DFT results

We ran PET-OMAD-S (machine-learned potential) on ScAgZnAl [F-43m] and found that its unit cell volume is 264.3 Å³ and its number of atoms in the cell is 16. When WRu4 [I4/m] is calculated with HSE12s, the unit cell volume is 136.6 Å³, the number of atoms in the cell is 10 and the volume per atom is 13.66 Å³.